Ti3MoSi2 [P4/mmm] by DFT-HSE06 (remark: doubtful: it includes the strain energy of another functional's geometry) => formation enthalpy -0.49 eV/atom
Mg6IrZn [I4/mmm] by DFT-r2SCAN => imaginary part of the dielectric constant due to interband transitions at 3 eV 10, imaginary part of the dielectric constant due to interband transitions at 5 eV 2.8
Ba5Pt [Cm] by DFT-r2SCAN => shortest Ba–Pt bond length 3.14 Å, shortest Ba–Ba distance 3.88 Å
Sc6C2SeS3 [C2/m] by DFT-r2SCAN => average interband ε₂ between 800 and 2500 nm 7.7
low-pressure Mg$_3$BN$_3$, Cu substitutional on B, 1 in every 6 substituted by DFT-r2SCAN => net μ_spin per cell 2 μ_B, highest spin magnetic moment among all atomic sites 0.447 μ_B
indium arsenate [I4_1/amd], (100) face, film thickness 10.3 Å by DFT-r2SCAN => surface energy γ 0.59 J/m²
Ba2Zn5In [Cmcm] by DFT-r2SCAN => energy width ΔE of the hyperbolic window 0.00 eV, average interband ε₂ between 800 and 2500 nm 45
silicon (111) covered by trinickel silicide, with segregated H by r²SCAN with HSE06 band edges (remark: this method failed its lab check) => Schottky barrier height for electrons 0.60 eV, Schottky barrier height for holes 0.52 eV
hexagonal silver cobalt oxide (0001)/tetragonal tin dioxide (101) by r²SCAN+rVV10 => interfacial work of separation 1.89 J/m², minimum distance across the interface d_min 2.17 Å, interface dipole (ID) -1.75 eV
Cs2KNpO5 [Immm] by r²SCAN shifted to the HSE06 gap+SOC => computed onset–gap separation (E_onset − E_gap) 0.19 eV, direct absorption edge (α = 10 μm⁻¹) 4.08 eV, direct-transition absorption coefficient α(589 nm) 0.00 per μm, ideal PCE at 0.5 μm absorber thickness (direct transitions only) 5.8 %
Ta2NbMoC3 [R3m] by SevenNet-l3i5 (machine-learned potential) => lowest zone-center optical phonon frequency (negative if imaginary) 69.02 cm⁻¹
VNiP [Pnma], neutral Ni vacancy (Vac_Ni), at the Ni-rich extreme by DFT-r2SCAN => formation energy before relaxation 1.14 eV, change in total magnetization 0.2 μ_B
La2SbSe [P4/mmm] by LDA+SOC => average volume per atom 30.0 Å³ per atom
cubic Mo3Ga (100)/rhombohedral ferric oxide (10-11) by r²SCAN+rVV10 (remark: this method failed a lab check: work of separation) => interfacial work of separation 2.86 J/m²
MgHf4Ir5 [P4/mmm] by DFT-r2SCAN => ρλ figure of merit along the worst transport axis 126 ×10⁻¹⁶ Ω m²
LuFe4Si2 [Pnnm] by DFT-r2SCAN => computed bandgap 0.00 eV
Ba3Sc2TaO9 [P-3m1] by DFT-r2SCAN (remark: metallic, and in good metals electrons carry most of the heat) => B/G ratio 1.75, longitudinal wave speed cL 6.37 km s⁻¹, transverse sound velocity 3.63 km s⁻¹, mean sound speed 4.03 km s⁻¹, Debye temperature 496 K, minimum lattice contribution to the thermal conductivity 1.3 W/(m·K)
β-(AlxGa1−x)2O3 (x = 0.375)/β-AlxIn1−xGaO3 (x = 0.75) heterostructure on a (010) β-Al0.75Ga1.25O3 substrate by a dielectric-dependent hybrid+SOC (remark: this method failed a lab check: barrier for holes) => VBM of the first layer relative to the second layer -0.035 eV
SrZn2TeO6 [R-3] by DFT-r2SCAN => average volume per atom 13.8 Å³ per atom
Cd2SnGeP4 [I-4], T = 600 K by DFT-r2SCAN => lattice thermal conductivity (kL) 5.8 W/(m·K), isotopically pure lattice thermal conductivity 5.9 W/(m·K), lattice thermal conductivity at a grain size of 100 nm 2.7 W/(m·K), thermal diffusivity due to phonons 3.4 mm²/s, constant-volume volumetric heat capacity ρc_v 1.68 MJ/(m³ K), heat-capacity-weighted anharmonic linewidth-to-frequency ratio in percent 1.4
BaZrSi2O7 [C2] by DFT-r2SCAN => elastic stiffness C46 25.6 GPa
amorphous Hf2Si2N2O5, Ga replacing Si (GaSi), site average by DFT-HSE06 (remark: this method missed its lab check in oxides; a learned potential made the glass; only 3 of 6 sites gave a value) => ε_vert(0→-1) − E_VBM 1.96 eV, E_CBM − ε_vert(0→-1) 2.40 eV, ε_vert(-3→-2) − E_VBM 1.38 eV, E_CBM − ε_vert(-3→-2) 3.13 eV
La2Pd4In3 [Cmce] by DFT-r2SCAN => σ_abs/V for a small spherical nanoparticle in water at λ = 400–700 nm 20 μm²/μm³, σ_abs/V for a small spherical nanoparticle in water at λ = 700–1350 nm 5.9 μm²/μm³
CdMn2Rh3 [P4/mmm] by DFT-PBEsol => power reflection coefficient at 589 nm 59.10 %, real refractive index (589 nm) 3.229, extinction coefficient k at 589 nm 3.701, real refractive index (193 nm) 1.087, extinction coefficient k at 193 nm 1.834
Sr2MgAlIn2 [Cm], [010] axis strained uniaxially by +0.75% by DFT-r2SCAN => lattice constant a 11.72 Å, b 4.990 Å, lattice parameter c 8.147 Å, ρ 4.352 g/cm3, ⟨dNN⟩ 3.059 Å, minimum distance from Sr to its nearest neighbors 3.417 Å
In2TiF6 [C2/m], +4.5% shear, axes [001] and [010] by DFT-PBEsol => ⟨dNN⟩ 2.014 Å, minimum distance from Ti to its nearest neighbors 1.863 Å, maximum distance from Ti to its first-shell neighbors 1.906 Å
YScAgIn [F-43m] by DFT-r2SCAN => computed bandgap 0.00 eV
FeNi7 [Fm-3m] by DFT-r2SCAN => Fe 3d PDOS at EF (states/eV/Fe atom) 0.33, Ni 3d PDOS at EF (states/eV/Ni atom) 0.82
C16H28N2O5 [P1] by r²SCAN+rVV10 => elastic stiffness C44 5.1 GPa, elastic stiffness C55 14.2 GPa, elastic stiffness C66 6.8 GPa, elastic stiffness C14 -1.5 GPa, elastic stiffness C15 -4.2 GPa, elastic stiffness C16 2.8 GPa
δ′-niobium nitride, (11-20) in-plane biaxial strain of +0.5% by SCAN => computed bandgap 0.00 eV; vs experiment: unstrained NbN (phase not stated): band gap = 0 eV (a metal, no gap)
UVP [Pnma] by DFT-r2SCAN => ρλ figure of merit along the worst transport axis 33.3 ×10⁻¹⁶ Ω m², current spin polarisation P -2 %
Ti4Ru [I4/m] by DFT-r2SCAN => lattice constant a 7.205 Å, lattice parameter c 3.086 Å, ρ 6.064 g/cm3, ⟨dNN⟩ 2.628 Å